Calculated properties

K₃SiTe₃ (C2/m) by strained cells' levels (r²SCAN, without spin-orbit coupling) -> electrons' deformation potential 0.4 eV
BaCu₂SnTe₂Se₂ (P3₁21), temperature: 600, bands: hse06, carriers: electrons, doping: 19 by strained cells' levels (r²SCAN, without spin-orbit coupling) -> electrons' deformation potential 3.8 eV
cubic lithium bismuthide (Fm-3m), temperature: 300, bands: hse06, carriers: electrons, doping: 19 by strained cells' levels (r²SCAN, without spin-orbit coupling) -> electrons' deformation potential 1.8 eV
Sb₂TeS₂ (C2/m) by strained cells' levels (r²SCAN, without spin-orbit coupling) -> electrons' deformation potential 3.0 eV
barium triselenide (P-42₁m), temperature: 600, bands: hse06, carriers: electrons, doping: 19 by strained cells' levels (r²SCAN, without spin-orbit coupling) -> electrons' deformation potential 0.5 eV